First-principles data

DFT-r2SCAN run on CuGa2AsSe2 (I-4m2) finished: unit cell volume = 265.8 Å³, number of atoms in the cell = 12
DFT-r2SCAN run on Na2Pt2CuAg (C2/m) finished: conventional cell volume = 210.7 Å³, number of formula units Z = 2, volume per atom = 17.56 Å³
SevenNet-l3i5 (machine-learned potential) run on In5BN6 (Cm) finished: cell volume (Z = 2) = 334.8 Å³, volume per atom = 13.95 Å³
PET-OMat-S (machine-learned potential) run on MnPd2Pt2Zn3 (Pmmm) finished: cell volume = 117.4 Å³, number of atoms in the cell = 8
PET-OMAD-S (machine-learned potential) run on Hf2Si4C3Ge3 (P3m1) finished: unit-cell volume = 206.5 Å³, number of formula units Z = 1
DFT-PBEsol run on Zn2ScGa3O8 (R-3m) finished: unit cell volume (hexagonal axes) = 449.9 Å³, number of atoms in the cell = 42
DFT-r2SCAN run on SrIr2CuGa4 (R-3m) finished: volume of the unit cell (hexagonal axes, 24 atoms) = 430.6 Å³
DFT-r2SCAN run on Nb4VRu5 (P4/mmm) finished: unit cell volume = 153.2 Å³, number of atoms in the cell = 10, volume per atom = 15.32 Å³